Computed values

SrBePF (space group P4/nmm)
functional: hybrid DFT (HSE06)
theoretical band gap: 2.02 eV

Pt₃CuAl₂ (space group P3m1)
functional: r2SCAN+rVV10
density of states within about 0.2 eV of the Fermi level: 0.405 states/eV per atom

ordered La₃PTe₁.₅S₀.₅ (space group C2/m)
functional: r2SCAN+rVV10
band centre from the Fermi level (filled shells, Te 5s): -11.85 eV
electrons per atom (filled shells, Te 5p): 4.4
band centre from the Fermi level (filled shells, Te 5p): -3.54 eV
electrons per atom (filled shells, S 3p): 4.5
band centre from the Fermi level (filled shells, S 3p): -4.62 eV

InGaP₂ (100) [zincblende (110)]/CuAlSe₂ (110)
functional: r2SCAN+rVV10 with HSE06 band edges
valence offset (film less substrate): 0.30 eV
conduction offset (film less substrate): -0.23 eV

RbK₂AmV₂O₈ (space group P3̄m1)
functional: DFT (r2SCAN)
effective density of valence states at 300 K: 1.2e+21 per cm³
distance to the next valence band of its spin: 0.00 eV
distance to the valence top of the other spin: 2.27 eV

Rb3Fe2GaO6 (space group P21)
functional: r2SCAN, at 0 K, by one route
spontaneous polarisation: 3.3 μC/cm²

C₂₁H₁₃CdNO₄ (space group P1̄)
functional: r2SCAN+rVV10
bulk modulus: 21 GPa

beta-PbO (space group Pbcm), +1.2% biaxial strain in the (100) plane
functional: DD-RSH-CAM
theoretical band gap: 3.30 eV
measured: unstrained PbO (massicot, Pbcm): band gap 2.8 eV

ordered ZnGe₀.₅Si₀.₅N₂ (space group I4̄)
functional: DFT (r2SCAN)
mean phonon frequency (Zn): 190 cm-1
mean phonon frequency (Ge): 285 cm-1
mean phonon frequency (Si): 524 cm-1
mean phonon frequency (N): 621 cm-1

Lu₂Zn₁₇ (space group R3̄m)
functional: DFT (r2SCAN)
absorption of a small sphere in water (400 to 700 nm): 8.7 μm²/μm³
absorption of a small sphere in water (700 to 1350 nm): 4.1 μm²/μm³

ZrW₄O₁₂ (space group I4/mmm)
functional: r2SCAN+U
mean Bader charge (Zr): 2.66 e
mean Bader charge (W): 2.94 e
mean Bader charge (O): -1.20 e

NbVMn (space group Imma)
functional: DFT (r2SCAN)
field gradient Vzz (Nb): 2.40 ×10²¹ V/m²
field gradient's asymmetry (Nb): 0.39
quadrupole coupling size (Nb): 18.6 MHz
highest NQR line (Nb): 3.06 MHz
field gradient Vzz (V): 1.43 ×10²¹ V/m²
field gradient's asymmetry (V): 0.31

Ta₄Rh₂N (space group Fd3̄m)
functional: DFT (r2SCAN)
nearest neighbours (Ta–N): 2.20 Å
nearest neighbours (Ta–Rh): 2.59 Å

Y₃FeGa₃Sn₂ (space group P6̄2m)
functional: DFT (r2SCAN)
mean Bader charge (Y): 1.57 e
mean Bader charge (Fe): -0.61 e
mean Bader charge (Ga): -0.39 e
mean Bader charge (Sn): -1.46 e

ZnTa2O6 (space group Pbcn), interstitial Ta, in the growth that favours it most
functional: r2SCAN with HSE06 band edges
remark: further charges may be stable
formation energy with Fermi level at valence band top (charge -1): 9.34 eV

Ca₂IrPdAl₄ (space group Amm2)
functional: DFT (r2SCAN)
mean Bader basin volume (Ca): 14.3 Å³
mean Bader basin volume (Ir): 40.5 Å³
mean Bader basin volume (Pd): 34.0 Å³
mean Bader basin volume (Al): 14.3 Å³

Sr₂Pt₃Sn (space group R3̄m)
functional: DFT (r2SCAN)
resistivity times mean free path along worst axis: 18.4 ×10⁻¹⁶ Ω m²

SbTeSe glass (atomic ratio Sb:Te:Se = 41:32:27)
functional: r2SCAN+rVV10
remark: a learned potential made the glass
density: 5.644 g/cm³
Young's modulus: 19.900 GPa
mean coordination: 2.620
mean bond length: 2.793 Å
formation energy: -0.093 eV/atom

Ga8Al3 (space group C2/m), neutral Ga vacancy (site 2 of 4), 44-atom cell, Ga-rich
functional: DFT (r2SCAN)
remark: doubtful
formation energy: -0.21 eV

CeAgPb (space group P6₃mc)
functional: DFT (r2SCAN)
states at Fermi level with spin-orbit coupling: 0.05 per eV per atom

Ca₂AuCu (space group P4/mmm)
functional: HISS+SOC
remark: without LO-TO splitting
highest zone-center phonon: 193 cm-1

clinobarylite (BaBe₂Si₂O₇), O monovacancy, site 4b at 0.13 0.73 0.86
functional: hybrid DFT (HSE06)
transition level above valence band (+2/0): 3.64 eV
transition level below conduction band (+2/0): 4.00 eV

antiperovskite Ho₃AlC, free carriers (electrons)
functional: r2SCAN+SOC
remark: The undoped crystal's own electrons and holes change the coefficient by 10 μV/K or more up to 10²⁰ per cm³ at 300 K, up to 10²⁰ at 600 K and up to 10²¹ at 900 K, and the second set's often at heavier doping and lower temperature too. Those values hang on the overlap, and on giving electrons and holes the same relaxation time. r2SCAN can close a real gap. In the DFT code and without spin-orbit coupling, HSE06 gives these bands no gap
Seebeck coefficient at 300 K (doping 1e+18 per cm³): -32 μV/K
Seebeck coefficient at 300 K (doping 1e+19 per cm³): -34 μV/K
Seebeck coefficient at 300 K (doping 1e+20 per cm³): -49 μV/K
Seebeck coefficient at 300 K (doping 1e+21 per cm³): -36 μV/K

ZrO2 (space group Pca21), +2.4% shear strain between [001] and [010]
functional: DFT-LDA
theoretical band gap: 3.76 eV
measured: unstrained ZrO2 (phase not stated): band gap 5.68 eV